Compound	Symmetry	Theory	Remark	Log moment slope with log volume	Hydrostatic bulk modulus [GPa]
BaLaF6	P-1	r2SCAN meta-GGA	-	0.01	55.3
ErCo3B2	P6/mmm, no. 191	r2SCAN meta-GGA	4f moments left out	3.18	216
olivine MgFeSiO$_4$	-	r2SCAN+U	-	0.05	133
NbMnRu2	P4/mmm	r2SCAN meta-GGA	-	0.53	228
Sc$_5$Co$_4$Zn	P4/mmm, #123	r2SCAN meta-GGA	-	1.80	93.0
Rh$_3$Pt$_7$	C2/m, #12	r2SCAN meta-GGA	-	7.39	240
VPdAu$_2$	P2$_1$/m, #11	r2SCAN meta-GGA	-	1.05	151
V2WSe2S4	P3m1	r2SCAN+rVV10	-	0.61	32.9